Calculated properties

| crystal | symmetry | theory | shear modulus G [GPa] | E [GPa] |
|---|---|---|---|---|
| K₃AuHg₂Pb₂ | C2/m, no. 12 | r2SCAN+rVV10 | 10 | 25 |